DFT results

LaCu2AuSi (I4mm, #107) was studied in r2SCAN, where its magnetic moment equals 0.00 μB per formula unit.